Computed values

V2O11S2 in C2; r²SCAN+rVV10; bulk modulus: 45 GPa
ZrTiO4 (zirconium titanate) in Pmmm, -1.2% [010] uniaxial strain; PBEsol (remark: doubtful); mean electron mass: 0.92 electron masses
Sn4LaSr in P2/m; WC; energy of formation: -0.56 eV per atom
CuCrO4 (copper chromate) in Imma; r²SCAN+rVV10; nearest neighbours (Cr–O): 1.59 Å; nearest neighbours (Cu–O): 1.95 Å